{"compound": "barium nickelate (BaNiO3)", "space_group": "Pm-3m, no. 221", "method": "HSE12s", "remark": "doubtful", "unit-cell volume [Å³]": 62.46, "number of formula units Z": 1, "volume per atom [Å³]": 12.49}
{"compound": "C26H18N4Ni", "space_group": "Cmc2_1, no. 36", "method": "r²SCAN+rVV10", "cell volume (196 atoms) [Å³]": 1770}
{"compound": "Nb6NiS14", "space_group": "R3, no. 146", "method": "r²SCAN+rVV10", "unit cell volume (hexagonal axes, 63 atoms) [Å³]": 1210}
{"compound": "Fe2TmSi2", "space_group": "I4/mmm, no. 139", "method": "MS-B86bl", "remark": "doubtful", "cell volume [Å³]": 147.3, "number of atoms in the cell": 10}